First-principles data

Calculations on cubic B1 La2 Rh6(110) (Fm-3m) (4 Rh termination above La2Rh2B and, on the other side, La2Rh2B termination above 4 Rh) with r2SCAN yield a mean E_surf of 1.81 J/m2 and a mean tensile surface stress averaged over in-plane directions of 1.2 N/m.
With r2SCAN, we obtain for hexagonal Ga1 Ni2(0001) (P63/mmc) (Ni termination above NiGa and, on the other side, NiGa termination above Ni) a mean E_surf of 1.82 J/m2 and a mean tensile surface stress averaged over in-plane directions of 1.0 N/m.
Calculations on rhombohedral B4 Bi1 Cr3 O12(11-23) (R32) (O (out of BO) termination above half a plane of B, Bi, half a plane of O, O, O (out of 3 O), half a plane of Cr, BO, 2 O, half a plane of O and Cr and, on the other side, half a plane of O termination above half a plane of Cr, B, 2 O (out of 3 O), half a plane of O, O, half a plane of B, Cr, 2 O, 2 O, B (out of BO) and 2 Cr) with r2SCAN+U yield a mean E_surf of 1.23 J/m2, an E − E_VBM of occupied surface states of 0.40 eV, an unoccupied surface-state depth (Ec − Ess) of 1.19 eV and a mean tensile surface stress averaged over in-plane directions of 1.0 N/m.
With r2SCAN, we obtain for tetragonal La1 O4 Pd2(211) (I41/a) (Pd termination above O and, on the other side, O termination above O and LaO) a mean E_surf of 1.27 J/m2 and a mean tensile surface stress averaged over in-plane directions of 1.2 N/m.